DFT results

Task: estimate the r2SCAN result for orthorhombic Au4AgSn3 (Pmm2, no. 25) (under uniaxial strain of +2% in the [001] direction, other dimensions fixed).
Answer: mean distance to the nearest neighbour 2.821 Å, shortest distance from Ag to its first shell of neighbours 2.849 Å and longest distance from Ag to its first shell of neighbours 2.856 Å

Task: estimate the r2SCAN result for cubic Sc12Ni6Ag (Im-3, no. 204).
Answer: states at the Fermi level per eV per atom of its element (Sc 3d) 1.05, states at the Fermi level per eV per atom of its element (Ni 3d) 0.35 and states at the Fermi level per eV per atom of its element (Ag 4d) 0.017

Task: estimate the HSE06 result for Cd vacancy in HgCdTe2 (P-4m2) (remark: further charges may be stable).
Answer: transition level above valence band (+2/0) 0.10 eV, transition level below conduction band (+2/0) 0.62 eV, transition level above valence band (0/-2) 0.38 eV and transition level below conduction band (0/-2) 0.34 eV

Q: What does PBEsol give for orthorhombic Ti3Ta2Zn (Cmmm, no. 65) (remark: doubtful: the cells may differ in a second way, such as a distortion that only some of them made, so their differences needn't come from the stated change)?
A: The lowest optical phonon at the zone centre (negative if imaginary) is 42.48 cm⁻¹.